DFT-r2SCAN gives Ca2Zn5Si3 (space group P-4m2) a colour parameter L* of 81, a CIELAB a* of 1, a color parameter b* of -3 and a CIELAB chroma C* of 3.
r2SCAN+rVV10 predicts that SnIrSe3 (space group P21/m) has a colour parameter L* of 70, a CIELAB a* of 4, a color parameter b* of -3 and a CIELAB chroma C* of 5.
DFT-r2SCAN gives MgPtAu (space group Cm, no. 8) a colour parameter L* of 80, a CIELAB a* of 2, a color parameter b* of 4 and a CIELAB chroma C* of 4.
DFT-r2SCAN gives CrAl7 (space group Fm-3m, no. 225) a colour parameter L* of 90, a CIELAB a* of -2, a color parameter b* of 4 and a CIELAB chroma C* of 4.
DFT-r2SCAN predicts that ZrIr4Ga3 (space group P4/mmm, no. 123) has a colour parameter L* of 75, a CIELAB a* of 1, a color parameter b* of 0.00 and a CIELAB chroma C* of 1.
DFT-r2SCAN gives Sr2Rh3CuSn4 (space group P-4m2, no. 115) a colour parameter L* of 79, a CIELAB a* of 2, a color parameter b* of 9 and a CIELAB chroma C* of 10.
r2SCAN+rVV10 gives Au3ZrTe4 (space group P-43m, no. 215) a colour parameter L* of 68, a CIELAB a* of -4, a color parameter b* of 3 and a CIELAB chroma C* of 5.
DFT-r2SCAN gives Ce2UOs3 (space group R-3m) a colour parameter L* of 80, a CIELAB a* of 0.00, a color parameter b* of -2 and a CIELAB chroma C* of 2.
DFT-r2SCAN gives Ni2RhSe2 (space group P-1, no. 2) a colour parameter L* of 82, a CIELAB a* of 0.00, a color parameter b* of 4 and a CIELAB chroma C* of 4.
DFT-r2SCAN gives Y2Ni2Al (space group Immm, no. 71) a colour parameter L* of 79, a CIELAB a* of 0.00, a color parameter b* of 1 and a CIELAB chroma C* of 1.
DFT-r2SCAN predicts that HfZrBi (space group P4/nmm, no. 129) has a colour parameter L* of 76, a CIELAB a* of 0.00, a color parameter b* of 1 and a CIELAB chroma C* of 1.
DFT-r2SCAN predicts that Pd14GaSn (space group P4/mmm, no. 123) has a colour parameter L* of 84, a CIELAB a* of 2, a color parameter b* of 4 and a CIELAB chroma C* of 5.
DFT-r2SCAN gives Ba4AgAu3 (space group Pmm2, no. 25) a colour parameter L* of 71, a CIELAB a* of 6, a color parameter b* of 8 and a CIELAB chroma C* of 10.
r2SCAN+rVV10 gives PdF4 (space group Cmce, no. 64) a colour parameter L* of 50, a CIELAB a* of -2, a color parameter b* of 2 and a CIELAB chroma C* of 3.
DFT-r2SCAN predicts that PrCuIn (space group P-62m, no. 189) has a colour parameter L* of 78, a CIELAB a* of -3, a color parameter b* of 5 and a CIELAB chroma C* of 6.
DFT-r2SCAN predicts that Ba2Pt5Au5 (space group Pmmm, no. 47) has a colour parameter L* of 79, a CIELAB a* of 0.00, a color parameter b* of 3 and a CIELAB chroma C* of 3.
DFT-r2SCAN predicts that LaNi3Ge2 (space group P63/mmc, no. 194) has a colour parameter L* of 75, a CIELAB a* of 2, a color parameter b* of 1 and a CIELAB chroma C* of 3.
DFT-r2SCAN predicts that Sr3Ir7Ga2 (space group R-3m, no. 166) has a colour parameter L* of 84, a CIELAB a* of 2, a color parameter b* of 2 and a CIELAB chroma C* of 3.
DFT-r2SCAN predicts that Mg2PtGa (space group P63/mmc, no. 194) has a colour parameter L* of 78, a CIELAB a* of -3, a color parameter b* of 2 and a CIELAB chroma C* of 4.
DFT-r2SCAN gives Sc3Se2S2 (space group C2/m) a colour parameter L* of 52, a CIELAB a* of -3, a color parameter b* of -12 and a CIELAB chroma C* of 13.
DFT-r2SCAN gives Ti4As3 (space group I-43d, no. 220) a colour parameter L* of 72, a CIELAB a* of 6, a color parameter b* of 3 and a CIELAB chroma C* of 7.
DFT-r2SCAN predicts that Sc3CuGa3 (space group C2/m) has a colour parameter L* of 75, a CIELAB a* of 0.00, a color parameter b* of 7 and a CIELAB chroma C* of 7.
DFT-r2SCAN predicts that ZrAl (space group Pbcm, no. 57) has a colour parameter L* of 78, a CIELAB a* of 0.00, a color parameter b* of 4 and a CIELAB chroma C* of 4.
DFT-r2SCAN predicts that Mg2Ni2Ga (space group C2/c, no. 15) has a colour parameter L* of 80, a CIELAB a* of 1, a color parameter b* of 4 and a CIELAB chroma C* of 4.
DFT-r2SCAN predicts that fluorite-type AuGa2 has a colour parameter L* of 82, a CIELAB a* of 0.00, a color parameter b* of -11 and a CIELAB chroma C* of 11.
DFT-r2SCAN predicts that CaPd2Ge2 (space group P4/nmm) has a colour parameter L* of 86, a CIELAB a* of -3, a color parameter b* of 16 and a CIELAB chroma C* of 16.
DFT-r2SCAN gives Ti2MnCu (space group P4/mmm, no. 123) a colour parameter L* of 75, a CIELAB a* of 4, a color parameter b* of 2 and a CIELAB chroma C* of 4.
DFT-r2SCAN predicts that CaYPt2 (space group P4/mmm, no. 123) has a colour parameter L* of 82, a CIELAB a* of 1, a color parameter b* of 14 and a CIELAB chroma C* of 14.
DFT-r2SCAN predicts that CaY4Au5 (space group P4/mmm, no. 123) has a colour parameter L* of 72, a CIELAB a* of 10, a color parameter b* of 18 and a CIELAB chroma C* of 21.
DFT-r2SCAN gives Ti3V2Mo3 (space group Immm, no. 71) a colour parameter L* of 82, a CIELAB a* of -2, a color parameter b* of 6 and a CIELAB chroma C* of 6.
r2SCAN+rVV10 gives AuSn3Se4 (space group I4/mmm, no. 139) a colour parameter L* of 83, a CIELAB a* of 2, a color parameter b* of 1 and a CIELAB chroma C* of 2.
DFT-r2SCAN gives La3Al2Ge2 (space group C2/m, no. 12) a colour parameter L* of 75, a CIELAB a* of -1, a color parameter b* of 3 and a CIELAB chroma C* of 3.